Compound & Symmetry & Theory & Result \\
\hline
rhombohedral Ca2ZrSnO6 & R3m & MACE-MPA-0+D3(BJ) (machine-learned potential) & unit cell volume (hexagonal axes, Z = 3) 418.5 Å³; volume per atom 13.95 Å³ \\
tetragonal Mn2NiAl & I-4m2 & r2SCAN+rVV10 & unit cell volume 99.92 Å³; number of atoms in the cell 8 \\